* pyrochlore Cd$_2$Ta$_2$O$_7$: DFT (r2SCAN) hull distance 0.0 meV per atom, cohesive energy 5.95 eV per atom, ρ 8.27 g/cm³, formation energy E$_f$ calculated with spin–orbit coupling (SOC) -2.499 eV per atom
* In3Ga2Al2P7 (I-4m2): PET-OMAD-S (machine-learned potential) lowest optical phonon frequency at Γ (imaginary shown as negative) 46.23 cm^-1